{"formula": "Co2Nb (C15, Fd-3m, 24 atoms per cell, 298 K)", "source": "measured", "volume of the conventional unit cell [Å³]": 310.7}
{"formula": "Tl2Ba2Ca3Cu4O12 (Tl2234, I4/mmm, Z = 2, nominal composition)", "source": "measured", "volume of the conventional unit cell [Å³]": 623.2}